1. ZrB (space group R$\bar{3}$m): r2SCAN meta-GGA surface energy of the easiest face's energetically favored termination at the upper limit of the B chemical potential 1.76 J/m^2, work function Φ for the most stable facet and termination at the B-rich limit 4.71 eV